Crystal, Space group, Functional, Vibrational entropy (50 K) [J/(mol K)], Vibrational entropy (100 K) [J/(mol K)], Vibrational entropy (200 K) [J/(mol K)], Vibrational entropy (298 K) [J/(mol K)], Vibrational entropy (600 K) [J/(mol K)], Vibrational entropy (1000 K) [J/(mol K)]
CsPbPO4, #62, r²SCAN, 38.5, 84.7, 151.2, 199.5, 300.3, 383.6
MgNiSiO4 olivine, -, r2SCAN+U, 2.8, 16.8, 59.5, 101.5, 199.5, 282.1
stannite CuZn2GaSe4, I-42m, r²SCAN, 36.8, 105.6, 214.4, 288.0, 423.2, 524.8
Ba4SeS3, #10, r2SCAN+rVV10, 46.4, 128.8, 246.4, 322.4, 459.2, 560.0